Compound	Space group	System	experiment	Method	Remark	Result
glassy As-Se-Sb (34 at.% Se and 31 at.% Sb, balance As)	-	-	-	r²SCAN+rVV10	a learned potential made the glass	mass density (ρ) 5.22 g cm⁻³
Sn2IrO6	R-3m	-	-	r²SCAN+rVV10	-	calculated density 7.98 g cm⁻³; signed distance to the hull of all other phases (positive above) 258 meV per atom; cohesive energy Ec 4.89 eV per atom; electronic density of states at the Fermi level N(EF) 0.21 per eV per atom
MnInF5	Immm	-	-	r²SCAN+U	-	calculated density 4.05 g cm⁻³
BaCaMgWN₄	P1̄, no. 2	-	-	DFT-r2SCAN	-	calculated density 5.96 g cm⁻³; signed distance to the hull of all other phases (positive above) 29 meV per atom; cohesive energy Ec 5.27 eV per atom
CdI₂	P4₂/nmc, no. 137	-	CdI2 (phase not stated): cohesive energy 1.77 eV per atom; CdI2 (α (C6), P-3m1): density 5.67 g/cm³	r²SCAN+rVV10	-	calculated density 4.99 g cm⁻³; cohesive energy Ec 2.09 eV per atom
Ta4CrFe3	I4/mmm	I4/mmm order with 50% unlike pairs	-	DFT-PBEsol	-	calculated density 14.07 g cm⁻³; ⟨dNN⟩ 2.621 Å; lattice parameter a 4.282 Å; c 24.29 Å
Sc4Ti3O12	P-1	-	-	DFT-r2SCAN	-	calculated density 4.20 g cm⁻³; cohesive energy Ec 6.98 eV per atom
Ag2InF6	P42/mnm	-	-	DFT-HSE06	-	calculated density 5.31 g cm⁻³; signed distance to the hull of all other phases (positive above) 48 meV per atom